{"compound": "Li₈SnSi", "space_group": "C2/m", "method": "r2SCAN", "net magnetic moment [μB per formula unit]": 0.00}
{"compound": "UMoO₄", "space_group": "Cmmm", "method": "r2SCAN+U", "net magnetic moment [μB per formula unit]": 4.00}
{"compound": "YGa", "space_group": "Cmcm", "method": "optB86b-vdW", "net magnetic moment [μB per formula unit]": 0.00}
{"compound": "Mn2RuGaN", "space_group": "P4/mmm", "method": "rSCAN", "remark": "another spin order may be lower", "net magnetic moment [μB per formula unit]": 4.45}
{"compound": "Ba3YIn2O6", "space_group": "P-3m1", "method": "r2SCAN", "net magnetic moment [μB per formula unit]": 0.00}
{"compound": "SrLuYO₄", "space_group": "P6̄", "method": "r2SCAN", "net magnetic moment [μB per formula unit]": 0.00}
{"compound": "Heusler CuAuZn₂", "space_group": "Fm3̄m", "method": "r2SCAN", "net magnetic moment [μB per formula unit]": 0.00}
{"compound": "NaCaRh2In2", "space_group": "P21/m", "method": "r2SCAN", "net magnetic moment [μB per formula unit]": 0.00}
{"compound": "Cs2RbYF6", "space_group": "Fm-3m", "method": "r2SCAN", "net magnetic moment [μB per formula unit]": 0.00}
{"compound": "Ti8NiCu3", "space_group": "P4/mmm", "method": "PBE", "net magnetic moment [μB per formula unit]": 0.00}
{"compound": "CuP2O6", "space_group": "P2/c", "method": "r2SCAN+U+rVV10", "net magnetic moment [μB per formula unit]": 0.00}
{"compound": "VWO₅", "space_group": "Pmn2₁", "method": "PBE", "net magnetic moment [μB per formula unit]": 0.86}
{"compound": "AgCuZnI₄", "space_group": "I4̄", "method": "r2SCAN", "net magnetic moment [μB per formula unit]": 0.00}
{"compound": "Gd2SnO2Br4", "space_group": "Imm2", "method": "r2SCAN+rVV10", "net magnetic moment [μB per formula unit]": 0.00}
{"compound": "Y₄GaTe₃", "space_group": "P6₃/mmc", "method": "r2SCAN", "net magnetic moment [μB per formula unit]": 0.00}
{"compound": "CaZr₂O₂N₂", "space_group": "R3̄m", "method": "rev-vdW-DF2", "net magnetic moment [μB per formula unit]": 0.00}
{"compound": "CaAl₂Se₄", "space_group": "I4̄", "method": "r2SCAN+rVV10", "net magnetic moment [μB per formula unit]": 0.00}
{"compound": "Hg2Cr2TiS6", "space_group": "C2/m", "method": "r2SCAN+rVV10", "net magnetic moment [μB per formula unit]": 0.00}
{"compound": "Ca₅La", "space_group": "P6̄m2", "method": "r2SCAN", "net magnetic moment [μB per formula unit]": 0.00}
{"compound": "MoWFe₈", "space_group": "Cmmm", "method": "r2SCAN", "remark": "another spin order may be lower", "net magnetic moment [μB per formula unit]": 18.38}
{"compound": "Ba₄Al₆O₁₂Te", "space_group": "I4̄3m", "method": "r2SCAN", "net magnetic moment [μB per formula unit]": 0.00}
{"compound": "HgCd₂", "space_group": "P6₃/mmc", "method": "r2SCAN+rVV10", "net magnetic moment [μB per formula unit]": 0.00}
{"compound": "Na₂ThMoO₆", "space_group": "Pna2₁", "method": "r2SCAN", "net magnetic moment [μB per formula unit]": 0.00}
{"compound": "LiTi2O4", "space_group": "Imma", "method": "r2SCAN+U", "net magnetic moment [μB per formula unit]": 0.00}